Calculated properties

Gd5Ru2O12 in C2/m, (11-2) surface, ending in O over RuO4 by DFT-r2SCAN -> surface energy per unit area 1.03 J/m²
Sc3Sb2Se in Immm, (103)-oriented surface by r²SCAN+rVV10 -> surface energy per unit area 0.69 J/m²
cesium magnesium iodide (CsMgI3) in P63/mmc, (10-10)-oriented surface, 7.0 Å film by DFT-r2SCAN -> surface energy per unit area 0.08 J/m²
In2TeS2 in I41md, (211) surface by r²SCAN+rVV10 (remark: may be polar) -> surface energy per unit area 0.60 J/m²
GaAlGeO5 in Pnma, (015)-oriented surface by DFT-r2SCAN (remark: perhaps lowered by a distortion) -> surface energy per unit area 1.53 J/m²
Ta2VO6 in P42/mnm, (110) surface by DFT-r2SCAN -> surface energy per unit area 1.15 J/m²
OsSi2 in Cmce, (211) surface by DFT-r2SCAN -> surface energy per unit area 2.10 J/m²
Na3CrF6 in P21/c, (101) surface by r²SCAN+U (remark: perhaps lowered by a distortion) -> surface energy per unit area 0.52 J/m²